At the GGA-PBEsol level, rhombohedral ordered In0.2Al0.8Sb0.6As0.4 (R3m) (on the lattice of GaAl4Sb3As2) (remark: without LO-TO splitting) shows a highest Γ-point phonon frequency of 375 cm-1.
According to r²SCAN, Ni substituting for Fe in FeAl3Si2 (Pbcn) (1 in 4) has a mean density of states in a window of roughly ±0.4 eV centred on EF of 0.218 states/eV per atom.
According to r2SCANh, Se replacing Nb in B-Nb2O5 (C2/c) (1 in 8) has a calculated largest gap near EF of 1.987 eV, a calculated energy gap between occupied and unoccupied states of 1.231 eV, a total spin magnetic moment of the cell of 1 μB and a maximum local spin moment of 0.152 μB. Experimentally, undoped Nb2O5 (orthorhombic, Pbam) has a band gap of 3.5 eV.
At the r2SCAN+rVV10 shifted to the HSE06 gap level, monoclinic Cs2Hg3Br8 (C2/m) shows a principal refractive index at 589 nm (25° from a) of 1.81, a refractive index along the b axis at 589 nm of 1.89 and a refractive index n for 589 nm light polarised at 44° to the c axis of 2.03.
According to r2SCAN+rVV10, monoclinic Cs3Ba2PaS6 (C2/m) has a band center ε_5f − E_VBM of occupied Pa states of -0.62 eV, a S 3p PDOS per atom integrated over occupied states of 5.0 and a band center ε_3p − E_VBM of occupied S states of -0.98 eV.
At the r2SCAN+rVV10 level, BaAu4Bi2 (I4/mmm) shows a maximum ρλ over the transport axes of 15.4 ×10⁻¹⁶ Ω m².
At the r2SCAN with spin–orbit coupling level, monoclinic Au2P3 (C2/m) (remark: The undoped crystal's own electrons and holes change the coefficient by 10 μV/K or more up to 10²⁰ per cm³ at 300 K, up to 10²⁰ at 600 K and up to 10²⁰ at 900 K, and the second set's often at heavier doping and lower temperature too. Those values hang on the overlap, and on giving electrons and holes the same relaxation time. r2SCAN can close a real gap. HSE06 gives these bands no gap) shows a Seebeck coefficient along the most conductive principal axis at room temperature without doping of 4 μV/K, a Seebeck coefficient along the most conductive principal axis at 600 K without doping of 8 μV/K, a Seebeck coefficient along the most conductive principal axis at 900 K without doping of 11 μV/K, an undoped Seebeck coefficient along the second-best conducting direction at room temperature of 26 μV/K, an undoped Seebeck coefficient along the second-best conducting direction at 600 K of 44 μV/K and an undoped Seebeck coefficient along the second-best conducting direction at 900 K of 42 μV/K.
At the r²SCAN level, tetragonal Mn2CuGa (I4/mmm) shows a formation energy ΔEcp relative to the most competing phases of 42 meV atom⁻¹ and a N(EF) of 0.40 per eV per atom.
According to HSE06 with spin–orbit coupling, electrons in the conduction band of triclinic Bi3TaO7 (P-1) has a thermoelectric power at 600 K and a carrier density of 1e+18 cm⁻³ of -739 μV/K, a thermoelectric power at 600 K and a carrier density of 1e+19 cm⁻³ of -541 μV/K, a thermoelectric power at 600 K and a carrier density of 1e+20 cm⁻³ of -342 μV/K and a thermoelectric power at 600 K and a carrier density of 1e+21 cm⁻³ of -138 μV/K.
According to HSE06 with spin–orbit coupling, holes in orthorhombic Sr3GeO (Imma) has a maximum PF/τ at room temperature with a Seebeck coefficient of at least 100 μV/K in magnitude of 4.2 ×10¹⁰ W/(m K² s).
At the r²SCAN level, glassy Zr65N35 (remark: a learned potential made the glass; some cells are partly ordered) shows a density of 6.42 g/cm³.
According to r²SCAN, SrMgRh (P-62m) has a real part of the dielectric function at 633 nm of -4.3 and an Im(ε) at 633 nm of 14.